| Compound | Space group | Case | Method | Remark | Defect formation energy [eV] |
|---|---|---|---|---|---|
| YScAsSe | R3m | neutral Sc vacancy, 28-atom cell, from the pure elements | PBEsol | - | 3.21 |
| alpha-zinc orthovanadate | - | neutral v$_\text{V}$ center, μ_V at the V-rich limit | r2SCAN | - | 11.92 |
| In11 Sr3 | Immm | neutral V$_\text{Sr}$ center, Wyckoff 4i, x = 0, y = 0, z = 0.31, strontium-rich growth | r2SCAN | - | 2.29 |
| Sb6 Se4 Te5 | P$\bar{1}$ | neutral H$_\text{i}$ center, 30-site supercell, all Δμ = 0 relative to the elemental phases | SevenNet-l3i5+D3(BJ) (machine-learned potential) | - | 0.35 |
| Ge2 N1 Sc2 Y2 | I4/mmm | neutral C$_\text{i}$ center, 35-site supercell, all Δμ = 0 relative to the elemental phases | r2SCAN | - | 0.90 |
| Ba1 K2 Mn1 O8 V2 | P$\bar{3}$m1 | neutral v$_\text{O}$ center (2-fold site), 28-site supercell, all Δμ = 0 relative to the elemental phases | vdW-DF | doubtful: it includes the strain energy of another functional's geometry | 5.57 |
| Ba2CoSi2O7 | P-421m | neutral Si vacancy, Si-rich | r2SCAN+U | - | 11.72 |
| Br4 Cl2 Mn1 Tl2 | I4/mmm | neutral V$_\text{Br}$ center, 36-site supercell, all Δμ = 0 relative to the elemental phases | r2SCAN+rVV10 | - | 0.80 |
| InGaAl2N4 | C2/m | neutral N vacancy (next to 3 Al, 2 Ga and 1 In), 32-atom cell, from the pure elements | MACE-MPA-0 (machine-learned potential) | - | 2.43 |
| Na1 O6 Ru1 Sr2 | P2$_1$/c | neutral V$_\text{O}$ center (site 2 of 3), 40-site supercell, all Δμ = 0 relative to the elemental phases | r2SCAN+rVV10 | doubtful: it includes the strain energy of another functional's geometry | 0.15 |
| Bi2 Mg4 O9 | P$\bar{3}$c1 | neutral V$_\text{Mg}$ center, 4d (1/3, 2/3, z) with z = 0.31, Mg-rich chemical potentials | r2SCAN | - | 9.51 |
| Al3TiN4 | Pm-3m | neutral Ti vacancy, Ti-rich | r2SCAN | - | 0.89 |
| Al1 Ir3 La2 | R$\bar{3}$m | neutral V$_\text{Ir}$ center, μ_Ir at the Ir-rich limit | r2SCAN | - | 2.04 |
| Ag1 Au1 Zr6 | I4/mmm | neutral V$_\text{Zr}$ center (next to 12 Zr), 32-site supercell, all Δμ = 0 relative to the elemental phases | r2SCAN | - | 3.41 |
| Ni2 P2 Sr1 | I4/mmm | neutral V$_\text{P}$ center, μ_P at the P-rich limit | r2SCAN | - | 2.12 |
| Ta2Ru | Cmcm | neutral Ru vacancy, 36-atom cell, Ru-rich | r2SCAN | - | 2.59 |